First-principles data

With PET-OMat-S (machine-learned potential), we obtain for tetragonal tungsten silicide (I4/mmm) a unit cell volume of 82.04 Å³ and a number of atoms in the cell of 6.
With PET-MAD-S 1.6 (machine-learned potential), we obtain for Ge1 Si1 Sn2 (Cm) a unit cell volume (8 atoms) of 181.5 Å³.
Calculations on Al1 Rh5 (P4/mmm) with DFT-PBEsol yield a conventional cell volume of 80.61 Å³, a number of atoms in the cell of 6 and a volume per atom of 13.44 Å³.
With r²SCAN+rVV10, we obtain for Ba1 Na2 Se4 V1 (I-42m) a conventional cell volume (Z = 2) of 446.7 Å³.
With r²SCAN+SOC, we obtain for Cu1 V7 (Im-3m) a unit cell volume of 207.6 Å³ and a number of formula units Z of 2.
With PET-MAD-S 1.6 (machine-learned potential), we obtain for Hf1 Mo2 Si2 Zr1 (Cm) a volume of the unit cell of 197.4 Å³, a number of formula units Z of 2 and a volume per atom of 16.45 Å³.
Calculations on Ca4 Pt1 (Pm-3m) with DFT-HSE06 yield a conventional cell volume of 184.6 Å³, a number of atoms in the cell of 5 and a volume per atom of 36.91 Å³.
Calculations on tin(IV) sulfide (SnS2) (Fd-3m) with DFT (LDA) yield a unit-cell volume (48 atoms) of 1082 Å³ and a volume per atom of 22.54 Å³.